Computed values

Ca2SnO4 (Pbam), at 600 K by DFT-r2SCAN -> frequency below which phonons contribute 50% of κ_L 87 cm-1, frequency below which phonons contribute 90% of κ_L 265 cm-1
neodymium tin sulfide Nd₂SnS₅ (Pbam, No. 55), at 300 K by DFT-r2SCAN -> frequency below which phonons contribute 50% of κ_L 62 cm-1, frequency below which phonons contribute 90% of κ_L 140 cm-1